DFT results

Sc2CrCo3 [P63/mmc] | r2SCAN | unscreened Drude plasma frequency ħω_p: 2.68 eV | lowest unscreened intraband plasma energy over electric-field directions: 2.03 eV | lowest plasmon energy: 9.33 eV | localised surface plasmon Q factor (−ε<sub>1</sub>/ε<sub>2</sub>) for 633 nm light: 0.10 | α<sub>s</sub> (opaque sample): 40 % | VLT (10 nm film): 20 %
La<sub>2</sub>Rh<sub>3</sub>Al<sub>5</sub> [Ibam] | r2SCAN | unscreened Drude plasma frequency ħω_p: 2.42 eV | lowest unscreened intraband plasma energy over electric-field directions: 2.07 eV | lowest plasmon energy: 14.41 eV | localised surface plasmon Q factor (−ε<sub>1</sub>/ε<sub>2</sub>) for 633 nm light: 0.08 | α<sub>s</sub> (opaque sample): 45 % | VLT (10 nm film): 32 %